Calculated properties

According to DFT (PBEsol), TaCoGe (P4$_{2}$22) has a unit cell volume (12 atoms) of 188.5 Å³.